{"formula": "trigonal Co2TiTa2Te4", "sg": "P-3m1", "xc": "r²SCAN+rVV10, harmonic, at constant volume", "isochoric heat capacity at 298 K from r2SCAN harmonic lattice dynamics [J/(mol K)]": 212.4}
{"formula": "rhombohedral Bi2Ge2PoTe4", "sg": "R3m", "xc": "r²SCAN+D4, harmonic, at constant volume", "isochoric heat capacity at 298 K from r2SCAN harmonic lattice dynamics [J/(mol K)]": 221.4}
{"formula": "AgScS2", "sg": "R-3m", "xc": "r²SCAN, harmonic, at constant volume", "isochoric heat capacity at 298 K from r2SCAN harmonic lattice dynamics [J/(mol K)]": 93.2}
{"formula": "tetragonal Cs2PdBr4", "sg": "P4/mmm", "xc": "r²SCAN+rVV10, harmonic, at constant volume", "isochoric heat capacity at 298 K from r2SCAN harmonic lattice dynamics [J/(mol K)]": 170.1}
{"formula": "cubic CsRaBiThO6", "sg": "F-43m", "xc": "r²SCAN, harmonic, at constant volume", "isochoric heat capacity at 298 K from r2SCAN harmonic lattice dynamics [J/(mol K)]": 216}
{"formula": "tetragonal K2Sr(OH)2Se·6H2O", "sg": "P4mm", "xc": "r²SCAN+rVV10, harmonic, at constant volume", "isochoric heat capacity at 298 K from r2SCAN harmonic lattice dynamics [J/(mol K)]": 348}
{"formula": "triclinic Ti(SCN)2Cl2", "sg": "P-1", "xc": "r²SCAN+D4, harmonic, at constant volume", "isochoric heat capacity at 298 K from r2SCAN harmonic lattice dynamics [J/(mol K)]": 171.9}
{"formula": "cubic NbTc", "sg": "Pm-3m", "xc": "r²SCAN, harmonic, at constant volume", "isochoric heat capacity at 298 K from r2SCAN harmonic lattice dynamics [J/(mol K)]": 46.2}
{"formula": "monoclinic Li2ZnGeO4", "sg": "Pc", "case": "element: Ge", "xc": "r²SCAN+rVV10, harmonic, at constant volume", "isochoric heat capacity at 298 K from r2SCAN harmonic lattice dynamics [J/(mol K)]": 143.2}
{"formula": "cubic KBH4", "sg": "F-43m", "measured": "KBH4 (Fm-3m): heat capacity = 96.2 J/(mol K) (298 K)", "xc": "r²SCAN, harmonic, at constant volume", "isochoric heat capacity at 298 K from r2SCAN harmonic lattice dynamics [J/(mol K)]": 73.2}
{"formula": "trigonal Li2PbF6", "sg": "P-31m", "case": "element: Pb", "xc": "r²SCAN, harmonic, at constant volume", "isochoric heat capacity at 298 K from r2SCAN harmonic lattice dynamics [J/(mol K)]": 188.1}
{"formula": "cubic FeBe3", "sg": "Pm-3m", "xc": "r²SCAN, harmonic, at constant volume", "isochoric heat capacity at 298 K from r2SCAN harmonic lattice dynamics [J/(mol K)]": 68.8}
{"formula": "orthorhombic YAgSe2", "sg": "Pnma", "xc": "r²SCAN+rVV10, harmonic, at constant volume", "isochoric heat capacity at 298 K from r2SCAN harmonic lattice dynamics [J/(mol K)]": 96.4}
{"formula": "tetragonal Cs2ZrSeCl4", "sg": "P4mm", "xc": "r²SCAN, harmonic, at constant volume", "isochoric heat capacity at 298 K from r2SCAN harmonic lattice dynamics [J/(mol K)]": 191.2}
{"formula": "rhombohedral Ca4NiO6", "sg": "R-3c", "case": "element: Ca", "xc": "r²SCAN, harmonic, at constant volume", "isochoric heat capacity at 298 K from r2SCAN harmonic lattice dynamics [J/(mol K)]": 218}
{"formula": "rock-salt ZrP", "case": "at: L", "xc": "r²SCAN, harmonic, at constant volume", "isochoric heat capacity at 298 K from r2SCAN harmonic lattice dynamics [J/(mol K)]": 44.6}
{"formula": "cubic Cs2TlIrCl6", "sg": "Fm-3m", "case": "element: Cs", "xc": "r²SCAN, harmonic, at constant volume", "isochoric heat capacity at 298 K from r2SCAN harmonic lattice dynamics [J/(mol K)]": 238}
{"formula": "BiPaO4", "sg": "P4/mmm", "xc": "r²SCAN, harmonic, at constant volume", "isochoric heat capacity at 298 K from r2SCAN harmonic lattice dynamics [J/(mol K)]": 125.4}
{"formula": "monoclinic Na2Ti5O11", "sg": "C2/m", "case": "element: Na", "xc": "r²SCAN, harmonic, at constant volume", "isochoric heat capacity at 298 K from r2SCAN harmonic lattice dynamics [J/(mol K)]": 340}
{"formula": "monoclinic LiAuF4", "sg": "C2/c", "case": "element: Au", "xc": "r²SCAN, harmonic, at constant volume", "isochoric heat capacity at 298 K from r2SCAN harmonic lattice dynamics [J/(mol K)]": 124.2}
{"formula": "cubic ReO3", "case": "at: M", "measured": "heat capacity = 74.4 J/(mol K) (298 K)", "xc": "r²SCAN, harmonic, at constant volume", "isochoric heat capacity at 298 K from r2SCAN harmonic lattice dynamics [J/(mol K)]": 70.8}
{"formula": "monoclinic LaB3O6", "sg": "C2/c", "xc": "r²SCAN+rVV10, harmonic, at constant volume", "isochoric heat capacity at 298 K from r2SCAN harmonic lattice dynamics [J/(mol K)]": 142}
{"formula": "orthorhombic BeThB2O6", "sg": "Pca2_1", "xc": "r²SCAN, harmonic, at constant volume", "isochoric heat capacity at 298 K from r2SCAN harmonic lattice dynamics [J/(mol K)]": 138}
{"formula": "rhombohedral TlScSe2", "sg": "R-3m", "xc": "r²SCAN+rVV10, harmonic, at constant volume", "isochoric heat capacity at 298 K from r2SCAN harmonic lattice dynamics [J/(mol K)]": 96.0}